| Formula | Space group | Theory | Result |
|---|---|---|---|
| Sr3LaMn2O8 | #38 | HSE06 hybrid DFT | theoretical band gap 0.00 eV |
| Au6GeBi2 | #164 | r2SCAN meta-GGA | volume 20.8 Å³ per atom |